DFT results

We ran r²SCAN+rVV10 on In2NbS2 (space group P-6m2) and found that its net moment is 0.00 μB/formula unit.
We ran HSE on Rb2Ag2SnTe4 (space group Fmm2) and found that its net moment is 0.00 μB/formula unit.
We ran r²SCAN on TlGdW2O8 (space group C2/c) and found that its net moment is 0.00 μB/formula unit.
We ran r²SCAN on Ca2(HF)2(AsF6)(HF2)2F (space group P4322) and found that its net moment is 0.00 μB/formula unit.
When K2In2Cr2O7 (space group P-3m1) is calculated with r²SCAN, the net moment is 0.00 μB/formula unit.
We ran r²SCAN on Ba4BiAsO (space group I4mm) and found that its net moment is 0.00 μB/formula unit.
We ran r²SCAN on Cu2ZrIn (space group Fm-3m) and found that its net moment is 0.00 μB/formula unit.
We ran GGA-PBE on Fe5Co3Pt2 (space group P4/mmm) (remark: another spin order may be lower) and found that its net moment is 19.06 μB/formula unit.
We ran WC on TiAg (space group Pm-3m) (remark: another spin order may be lower) and found that its net moment is 0.99 μB/formula unit.
We ran GGA-PBEsol on BaCuCrAs2 (space group I-4m2) and found that its net moment is 2.98 μB/formula unit.
We ran LDA on magnesium germanium diphosphide (space group I-42d) and found that its net moment is 0.00 μB/formula unit.
We ran r²SCAN+D4 on RhOBr (space group Pmmn) and found that its net moment is 0.00 μB/formula unit.
We ran BEEF-vdW on Ca2MnI6 (space group R-3) (remark: other calculations of this phase find no net moment) and found that its net moment is 5.00 μB/formula unit.
We ran HSE on PtMn (space group Pm-3m) (remark: not the ground state) and found that its net moment is 4.74 μB/formula unit.
We ran WC on MgMnNi4Au2N2 (space group I4/mmm) (remark: not the ground state) and found that its net moment is 3.52 μB/formula unit.
When C4H12Br4CuN2 (space group C2/c) is calculated with r²SCAN+rVV10, the net moment is 0.00 μB/formula unit.